| formula | space group | functional | unit cell volume [Å³] | number of formula units Z | volume per atom [Å³] |
|---|---|---|---|---|---|
| Pd5In | P-62m | PBEsol | 91.62 | 1 | 15.27 |